Calculated properties

[r²SCAN] cubic NNi₄: total magnetic moment per atom = 0.17 μ_B/atom
[r2SCAN+rVV10] Ir2O5 (C2/c): total magnetic moment per atom = 0.00 μ_B/atom
[r²SCAN] Al₃CO₂ (P2₁/c, No. 14): total magnetic moment per atom = 0.00 μ_B/atom
[r2SCAN+U+rVV10] Co₅NiO₁₂ (P1̄, No. 2): total magnetic moment per atom = 0.00 μ_B/atom
[AM05] FePt2Pd6 (C2/m), +4.5% shear strain between [001] and [010]: total magnetic moment per atom = 0.55 μ_B/atom
[r²SCAN] MgTa (P4/mmm, No. 123): total magnetic moment per atom = 0.00 μ_B/atom
[r2SCAN+U+rVV10] KCu2TcBr8 (P-1): total magnetic moment per atom = 0.00 μ_B/atom
[r2SCAN+U] CaFeO₈S₂ (C2/m, No. 12): total magnetic moment per atom = 0.00 μ_B/atom
[r²SCAN] As₂BaCrNi (I4̄m2, No. 119): total magnetic moment per atom = 0.40 μ_B/atom
[r²SCAN] Al₇Co₅ (Amm2, No. 38), [100]–[010] shear strain: +3%: total magnetic moment per atom = 0.25 μ_B/atom
[r²SCAN] CTiV₂ (Cmcm, No. 63): total magnetic moment per atom = 0.00 μ_B/atom
[HSE06] Ba₅Mo₄O₁₈Pb (C2, No. 5): total magnetic moment per atom = 0.00 μ_B/atom